First-principles data

cubic GaNb$_4$Te$_4$Se$_4$ (F$\bar{4}$3m) / r2SCAN+rVV10 / CBM effective mass: 1.40 m0
RbK2Au3As2 (R-3m) / r2SCAN+rVV10 / CBM effective mass: 0.24 m0
monoclinic Na$_3$Sc$_2$PuTe$_6$ (C2/m) / r2SCAN+rVV10 / CBM effective mass: 11.00 m0
cubic Cs$_2$NaNdF$_6$ (Fm$\bar{3}$m) / r2SCAN / CBM effective mass: 0.47 m0
Sr5Cr2N6 (C2/c) / r2SCAN / CBM effective mass: 0.74 m0
tetragonal ordered Sn$_{0.25}$Ge$_{0.5}$Si$_{0.25}$S$_2$ (P$\bar{4}$) / r2SCAN / CBM effective mass: 0.88 m0
InSbS2 (R3m) / rVV10 (remark: doubtful) / CBM effective mass: 0.35 m0
monoclinic CdPSe$_2$S (C2/m) / r2SCAN+rVV10 / CBM effective mass: 0.26 m0
orthorhombic CuMn$_2$O$_4$ (Imma) / r2SCAN+U / CBM effective mass: 0.49 m0
cesium plutonium tantalum oxide CsPuTaO₆ (#74) / r2SCAN / CBM effective mass: 3.60 m0
monoclinic Ba$_2$Sr$_2$SnS$_5$ (Cm) / TASK / CBM effective mass: 0.29 m0
orthorhombic Cs$_4$Cu$_2$BiAs (Amm2) / r2SCAN+rVV10 / CBM effective mass: 0.48 m0
monoclinic Bi$_2$Te$_3$O$_{10}$ (C2/c) / PBEsol / CBM effective mass: 2.89 m0
tetragonal Ba$_2$SbH (P4/nmm) / LDA / CBM effective mass: 0.15 m0
Sr3Fe2CmO8 (Amm2) / r2SCAN+U / CBM effective mass: 0.32 m0
tetragonal ordered Si$_{0.5}$Ge$_{0.5}$S$_2$ (I4$_1$/a) / LDA / CBM effective mass: 0.33 m0
Li3PrPm2Se6 (C2/m) / r2SCAN / CBM effective mass: 0.44 m0
monoclinic CdSbO$_2$F (P2$_1$/m) / LDA / CBM effective mass: 0.98 m0
orthorhombic Bi$_2$Se$_3$ (Pnma) / r2SCAN / CBM effective mass: 0.30 m0; vs observed: Bi2Se3 (R-3m): electron mass = 0.155 m_e
monoclinic LaAs$_5$ (P2$_1$/m) / r2SCAN / CBM effective mass: 0.50 m0
monoclinic MnIn$_2$AlS$_6$ (C2/c) / r2SCAN / CBM effective mass: 3.80 m0
C18H12P4 (P-1) / optB88-vdW / CBM effective mass: 1.11 m0
C4H10O6Zn (C2/c) / r2SCAN+rVV10 / CBM effective mass: 1.60 m0
trigonal RbHo(SeO$_4$)$_2$ (P$\bar{3}$) / r2SCAN / CBM effective mass: 0.62 m0
monoclinic Ca$_2$WO$_5$ (C2/c) / r2SCAN / CBM effective mass: 1.09 m0
monoclinic K$_3$Ba$_2$NpS$_6$ (C2/m) / r2SCAN+rVV10 / CBM effective mass: 6.70 m0
tetragonal ordered Ga$_{0.8}$Al$_{0.2}$P (I$\bar{4}$) / r2SCAN (remark: doubtful) / CBM effective mass: 0.33 m0
trigonal KMgAlCl$_6$ (P$\bar{3}$1c) / r2SCAN+rVV10 / CBM effective mass: 0.55 m0
monoclinic C$_{14}$H$_{12}$F$_2$MnO$_6$ (P2$_1$/c) / r2SCAN+rVV10 / CBM effective mass: 2.80 m0
RbIn2AcCl6 (R3) / r2SCAN+rVV10 / CBM effective mass: 1.70 m0
cubic Ba$_2$PtZrO$_6$ (Fm$\bar{3}$m) / r2SCAN / CBM effective mass: 0.45 m0
TlCuS (P4/nmm) / r2SCAN+rVV10 (remark: doubtful: the gap is so narrow that the bands may be inverted) / CBM effective mass: 0.32 m0